First-principles data

| formula | space group | functional | remark | maximum theoretical power conversion efficiency (PCE) of a solar absorber layer 500 nm thick [%] |
|---|---|---|---|---|
| NaNbTe2 | P63/mmc | r2SCAN+rVV10 with independent particles and G0W0's gap | on G0W0's gap | 17.5 |